First-principles data

| compound | symmetry | functional | formation energy [eV per atom] | experiment |
|---|---|---|---|---|
| monoclinic C<sub>2</sub>H<sub>4</sub>N<sub>6</sub>O<sub>2</sub> | C2/c | r2SCAN+rVV10 | 0.00 | - |
| triclinic YbSiBr<sub>6</sub> | P-1 | r2SCAN+rVV10 | -1.38 | - |
| NaCl-type indium(III) arsenide | - | RPA@r2SCAN | -0.10 | InAs (F-43m): formation enthalpy -58.6 kJ/mol (298 K) |
| CaPtLi2 | P4/mmm | optPBE-vdW | -0.45 | - |